Calculated properties

La4FeSi in P-1 by DFT (r2SCAN) -> states at the Fermi level 0.93 per eV per atom